Calculated properties

crystal & space group & functional & surface energy of the lowest termination of the easiest face at the C-rich limit [J/m²] & work function of the lowest termination of the easiest face at the C-rich limit [eV] \\
\hline
TiHfC$_2$ & No. 166 & r2SCAN & 1.78 & 4.30 \\